First-principles data

monoclinic PdPtIn (P21/m) was studied in r2SCAN meta-GGA, where its indium 5p occupation number per atom equals 2.1 and its band center ε_5p − EF of occupied In states equals -4.06 eV.